Simulation summary

r2SCAN meta-GGA gives K3RbCu2Sb2 (space group Pm) a harmonic mean of the directional hole effective masses of 1.717 m0, an arithmetic mean of the Voigt and Reuss shear moduli of 8.01 GPa, an E_VRH of 21.06 GPa, a ν_H of 0.314 and an isotropic aggregate V_P of 2.879 km/s.
r2SCAN+rVV10 gives the (100) C7H5LaO7S surface (space group P-1) (H (out of 4 H) termination above H, O, O, O, C, 3 H (out of 4 H) and LaO) a scalar surface stress ½ Tr f (positive if tensile) of 0.4 N/m.
r2SCAN+rVV10 shifted to the HSE06 gap predicts that K3LaCe2Se6 (space group C2/m) has a refractive index n (λ → ∞) of 2.06, a high-frequency dielectric constant ε_∞ of 4.26, a real part of the complex refractive index at 589 nm of 2.13, a long-wavelength Δn of 0.104, a birefringence at 589 nm of 0.121 and an Abbe coefficient of 23.
r2SCAN meta-GGA predicts that an atomically thin sheet of HfTaSSe3 (space group Pm) (2L) (remark: doubtful) has a workfunction of 5.0 eV.
r2SCAN+rVV10 predicts that C19H11NO3 (space group P-1) has an electric field gradient (EFG) V_zz at nitrogen nuclei of -7.70 ×10²¹ V/m², a η of the EFG at N of 0.18, an absolute value of the nuclear quadrupole coupling constant of nitrogen of 3.80 MHz and a highest NQR transition frequency for N of 3.02 MHz.
r2SCAN+rVV10 predicts that BaZrTe3 (space group Pnma) has a NN Zr–Te separation of 2.81 angstrom and a NN Ba–Te separation of 3.52 angstrom.
strained cells' levels (r2SCAN, without spin-orbit coupling) gives skippenite (Bi2TeSe2) (space group R-3m) a deformation potential Ξ of the conduction band of 3.5 eV.
r2SCAN+rVV10 gives ordered BeTe0.25Se0.75 (space group P-43m) (temperature: 300) a r2SCAN-BTE phonon thermal conductivity at room temperature, maximised over all directions of 49.59 W/(m·K), an average lattice thermal conductivity κ_L at room temperature without isotope scattering (Boltzmann transport equation, r2SCAN) of 76.43 W/(m·K), a r2SCAN BTE 4ph share of heat-carrying phonon scattering at room temperature of 5.9 %, a mean free path above which phonons carry half of the heat at room temperature (Boltzmann transport, r²SCAN) of 144.8 nm, a κ_L along a at room temperature (BTE, r2SCAN) of 49.59 W/(m·K) and a component of the lattice thermal conductivity tensor along b at room temperature (DFT-r2SCAN, BTE) of 49.59 W/(m·K).
r2SCAN meta-GGA predicts that Sr6Ga5 (space group Immm) (remark: metallic, and in good metals electrons carry most of the heat) has a B/G ratio of 1.57, a v_l of 3.51 km/s, a S-wave velocity V_S of 2.06 km/s, a mean sound speed of 2.28 km/s, a Debye temperature of 214 K and a minimum lattice thermal conductivity κ_min of 0.42 W/(m·K).
HSE06 hybrid DFT gives CaPt2SnO6 (space group P2/m) a volume per atom of 12 A^3/atom.
r2SCAN meta-GGA predicts that chalcopyrite AgGaS2 has a hull distance of 0.0 meV atom⁻¹, a cohesive energy of 3.54 eV/atom and a mass density of 4.66 g/cm^3. Experimentally, AgGaS2 (I-42d) has a density of 4.701 g/cm³ (tetragonal, single crystal).
r2SCAN meta-GGA predicts that RuRh3Al4 (space group Pmmm) has a C44 of 134 GPa, a C55 of 127 GPa and a C66 of 128 GPa.
r2SCAN meta-GGA predicts that ZrO2 (space group Pnma) has a mean on-site force constant Φ_ii of Zr of 368 N/m and a mean on-site force constant Φ_ii of O of 219 N/m.
r2SCAN meta-GGA predicts that the (01-12) V5Ga2C3 surface (space group R-3m) (Ga termination above V, V, C and VC) has a vertical relaxation of surface gallium (negative towards the centre of the slab) of -0.12 angstrom.
HSE06 + spin-orbit coupling predicts that electron carriers in La2Te2S (space group Cmc2_1) has a Seebeck coefficient at room temperature and a carrier concentration of 1e+18 cm⁻³ of -414 μV/K, a Seebeck coefficient at room temperature and a carrier concentration of 1e+19 cm⁻³ of -222 μV/K, a Seebeck coefficient at room temperature and a carrier concentration of 1e+20 cm⁻³ of -77 μV/K and a Seebeck coefficient at room temperature and a carrier concentration of 1e+21 cm⁻³ of -10 μV/K.
r2SCAN+rVV10 gives P63/mmc BN(0001) on F-43m ZnS(110) a W_sep of 0.256 J/m², a shortest interfacial contact distance of 3.30 angstrom and an interface dipole of -0.214 eV.
r2SCAN+rVV10 gives Dy(OH)2Cl (space group P2_1/m) (at 300 kelvin) a size of cubic forces relative to harmonic forces in per cent for classical thermal motion of 18.
PET-MAD-S 1.6+D3(BJ) (machine-learned potential) predicts that AgRhSe2 (space group R3m) has a frequency of the lowest Γ-point optical mode (negative values denote imaginary frequencies) of 38.05 cm⁻¹.
r2SCAN meta-GGA predicts that Sc3CuSi2 (space group Pnma) has a NN Cu–Si separation of 2.37 angstrom, a NN Sc–Cu separation of 2.66 angstrom and a NN Sc–Si separation of 2.75 angstrom.
r2SCAN+U gives KCu3P3O8F6 (space group C2/c) a heat of formation of -2.2 eV/atom.
DFT (PBEsol) gives Au3AsSe3 (space group R3c) a volume per atom of 22 A^3/atom.
r2SCAN meta-GGA gives Ti6Sn2As (space group P-62m) a heat of formation of -0.6 eV/atom.
r2SCAN shifted to the HSE06 gap predicts that RbNaNiP2 (space group Cmcm) has a n (E ∥ a, λ = 589 nm) of 2.93, a real part of the refractive index for E ∥ b at 589 nm of 3.33 and a n_c(589 nm) of 4.45.
r2SCAN+rVV10 gives SmYbSe3 (space group Cmcm) an interband ε_2 at 0.5 eV of 21, an interband ε_2 at 0.75 eV of 7.5, an interband ε_2 at 1 eV of 3.0, an interband ε_2 at 1.25 eV of 3.5, an interband ε_2 at 1.5 eV of 1.9 and an interband ε_2 at 2 eV of 1.7.
r2SCAN + spin-orbit coupling predicts that C19H19FeN (space group P2_1) has a valence-band spin splitting of 0.00 meV and a conduction-band spin splitting of 0.00 meV.
r2SCAN+U gives BaCaFeF7 (space group P2/c) a square root of the per-axis mean-square displacement (MSD) of Ba at 298 K of 0.105 angstrom, a square root of the per-axis mean-square displacement (MSD) of Ca at 298 K of 0.089 angstrom, a square root of the per-axis mean-square displacement (MSD) of Fe at 298 K of 0.086 angstrom and a square root of the per-axis mean-square displacement (MSD) of F at 298 K of 0.126 angstrom.
HSE06 hybrid DFT predicts that PbIBr (space group Pnma) has a calculated minimum direct band gap of 3.45 eV, a calculated band gap with SOC of 2.49 eV and a calculated spin-orbit-corrected direct band-gap energy of 2.65 eV.
r2SCAN+DMFT at 600 K with a fixed double counting predicts that Mn6Cu3Ga (space group P4mm) (double counting: fixed, kelvin: 600) has a DMFT magnetic-ion character of the band-edge states (lesser of the two edge values, 0 if there is no gap or a broad band defines it) of 0.00 %.
rMGGAC predicts that a (010)-oriented film of TlF (~9 Å thick, outermost Tl replaced by In) has a calculated bandgap energy of 2.3 eV.
r2SCAN meta-GGA predicts that In2SiO5 (space group Pnnm) (at 600 kelvin) has an intragranular κ_lat along the a axis (grain size 100 nm) of 1.8 W/(m·K), a b-axis κ_ph within one 100 nm crystallite of 2.6 W/(m·K) and a lattice contribution to the thermal conductivity along c within one grain of size 100 nm of 2.6 W/(m·K).
r2SCAN meta-GGA predicts that the fluorine 1s core state in BaTeF6 (space group Fdd2) (reference: LiF, in space group 225) has a shift in binding energy of 0.63 eV, an initial-state component of the XPS chemical shift of 1.76 eV and a final-state screening contribution to the chemical shift of -1.13 eV.
r2SCAN meta-GGA gives BaCu2Sb2 (space group I4/mmm) an interband ε_2 at 0.5 eV of 28, an interband ε_2 at 0.75 eV of 12, an interband ε_2 at 1 eV of 8.4, an interband ε_2 at 1.25 eV of 9.8, an interband ε_2 at 1.5 eV of 12 and an interband ε_2 at 2 eV of 18.